Calculated properties

We ran DFT-r2SCAN on Ag5F [#8] (remark: metallic, and in good metals electrons carry most of the heat) and found that its Pugh ratio (K/G) is 5.03, its longitudinal wave velocity is 3.47 km/s, its transverse sound velocity is 1.37 km/s, its average acoustic velocity is 1.56 km/s, its θD is 182 K and its amorphous limit of the lattice thermal conductivity is 0.54 W/(m·K).
When ScNiPdGa [#216] is calculated with DFT-r2SCAN, the absorptive part of the interband relative permittivity at 3 eV is 10 and the absorptive part of the interband relative permittivity at 5 eV is 9.1.
When YbLa2O4I [#123] is calculated with DFT-r2SCAN, the average volume per atom is 19.9 Å³/atom.
We ran HSE06 + spin-orbit coupling on electrons in BaAlNbO5 [#15] and found that its thermoelectric power (TEP) at 300 K with doping of 1e+18 per cubic centimetre is -712 μV K⁻¹, its thermoelectric power (TEP) at 300 K with doping of 1e+19 per cubic centimetre is -513 μV K⁻¹, its thermoelectric power (TEP) at 300 K with doping of 1e+20 per cubic centimetre is -315 μV K⁻¹ and its thermoelectric power (TEP) at 300 K with doping of 1e+21 per cubic centimetre is -121 μV K⁻¹.